{"compound": "Mn1 P1 Sc1", "space_group": "P6_3mc", "method": "r²SCAN", "maximum on-site magnetic moment [Bohr magnetons]": 3.26, "magnetization [T]": 0.74, "magnitude of the spin polarization at the Fermi level [%]": 90, "energy change from FM to the most stable non-FM ordering [meV per magnetic atom]": 20}